| Formula | Space group | Theory | Result |
|---|---|---|---|
| K4Ce3PaS8 | R-3m | r2SCAN+rVV10 | Js 0.13 T; spin polarisation at the Fermi level 95 % |
| C18H32CuN2O16 | No. 2 | r2SCAN+rVV10 | Js 0.020 T |
| Cs2RbVBr6 | Fm-3m | r2SCAN+U+rVV10 | Js 0.063 T |
| C4H10Cl2FeN2 | No. 15 | r2SCAN+rVV10 | Js 0.24 T |
| Na5Os3O12 | P31m | r2SCAN | Js 0.047 T; spin polarisation at the Fermi level -100 % |
| K2LiVAs2 | No. 72 | r2SCAN+rVV10 | Js 0.16 T; spin polarisation at the Fermi level 100 % |
| TlPu2F8 | No. 12 | r2SCAN | Js 0.61 T; spin polarisation at the Fermi level 100 % |
| Ba2LuTcO6 | No. 225 | r2SCAN | Js 0.16 T; spin polarisation at the Fermi level 100 % |
| La8Co2N | No. 12 | r2SCAN | Js 0.039 T; spin polarisation at the Fermi level 9 % |
| Li3Cr2TiSe6 | No. 12 | r2SCAN | Js 0.36 T |
| Ni4Pt4Cu5 | No. 87 | r2SCAN | Js 0.29 T; spin polarisation at the Fermi level -67 % |
| Zr5NbMn6 | No. 71 | r2SCAN | Js 0.81 T; spin polarisation at the Fermi level -32 % |
| Ti4NbCo5 | No. 123 | r2SCAN | Js 0.47 T; spin polarisation at the Fermi level 63 % |
| MnAm(SeO3)2Cl | No. 2 | r2SCAN+U | Js 0.72 T |
| Rb2IrNb3O12 | No. 166 | r2SCAN | Js 0.083 T; spin polarisation at the Fermi level 100 % |
| Sr2Ni3 | No. 164 | r2SCAN+rVV10 | Js 0.056 T; spin polarisation at the Fermi level -34 % |
| Co3Ni2Ir2 | No. 12 | r2SCAN | Js 1.17 T; spin polarisation at the Fermi level -56 % |
| Fe2Ni8In | No. 12 | r2SCAN | Js 0.97 T; spin polarisation at the Fermi level -51 % |
| Be2Am2GeO7 | No. 113 | r2SCAN | Js 1.00 T |
| ZnFe3(P2O7)2 | No. 14 | r2SCAN+U | Js 0.20 T |
| Ni5ZrO4(BO3)2 | No. 26 | r2SCAN+U | Js 0.13 T |
| La5AuZn4 | No. 123 | r2SCAN | Js 0.001 T; spin polarisation at the Fermi level -7 % |
| Cs6Fe3Br14 | No. 1 | r2SCAN+U+rVV10 | Js 0.052 T |
| CoRh2 | Cm | r2SCAN | Js 0.98 T; spin polarisation at the Fermi level -8 % |
| Zr3Co2Ru | No. 123 | r2SCAN | Js 0.23 T; spin polarisation at the Fermi level 46 % |
| C10H11Br2CuNO5S | No. 2 | r2SCAN+rVV10 | Js 0.035 T |
| Ba8PdO2 | No. 12 | r2SCAN+rVV10 | Js 0.014 T; spin polarisation at the Fermi level -9 % |
| NbFe4Si2 | No. 136 | r2SCAN | Js 1.20 T; spin polarisation at the Fermi level -8 % |
| Hf2FeZn | No. 123 | r2SCAN | Js 0.083 T; spin polarisation at the Fermi level -1 % |
| bixbyite-type chromic oxide | - | r2SCAN+U | Js 1.39 T |
| MnPd9Al2 | No. 123 | r2SCAN | Js 0.29 T; spin polarisation at the Fermi level 0.0 % |
| CuCr4SnSe8 | No. 216 | r2SCAN | Js 0.45 T; spin polarisation at the Fermi level 58 % |